HSE06 gives VHfS₄ (space group I4̄) (spins alternating (101) planes) a magnetic moment per atom of 0.00 μ_B/atom. SOGGA gives YMnFeSi₂ (space group F222) (at 6 GPa) a magnetic moment per atom of 0.50 μ_B/atom. r²SCAN gives Li₃MgPt₂H₁₂ (space group P4̄m2) a magnetic moment per atom of 0.00 μ_B/atom. r²SCAN predicts that Y₂Co₂In₂C (space group C2/m) has a magnetic moment per atom of 0.00 μ_B/atom. r²SCAN gives NiPt₂Zn (space group I4/mmm) a magnetic moment per atom of 0.34 μ_B/atom. r2SCAN+U predicts that TlMnF₄·H₂O (space group C2/c) has a magnetic moment per atom of 0.00 μ_B/atom. r2SCAN+U gives Fe₃O₂(PO₄)₂ (space group P2₁/c) a magnetic moment per atom of 0.00 μ_B/atom. HSE06 gives indium vanadate (space group P1̄) a magnetic moment per atom of 0.00 μ_B/atom. r²SCAN gives BaSr₅Ca₆ (space group Immm) a magnetic moment per atom of 0.13 μ_B/atom. r²SCAN predicts that BaBiSbSe₂ (space group P3m1) has a magnetic moment per atom of 0.00 μ_B/atom. LDA predicts that MnCo₂Sn₃ (space group Cmmm) (-1% biaxial strain in the (100) plane) has a magnetic moment per atom of 0.57 μ_B/atom. HSE06 predicts that Bi₂ZnF₈ (space group C2/m) has a magnetic moment per atom of 0.00 μ_B/atom. HSE06 predicts that defect chalcopyrite zinc indium selenide has a magnetic moment per atom of 0.00 μ_B/atom. r²SCAN predicts that ScHfCuZn (space group F4̄3m) has a magnetic moment per atom of 0.20 μ_B/atom. r²SCAN gives zirconium tin carbide MAX phase a magnetic moment per atom of 0.00 μ_B/atom. r²SCAN gives an Ir₄Co(110) slab (space group I4/m) (8.4 Å film) a magnetic moment per atom of 0.49 μ_B/atom.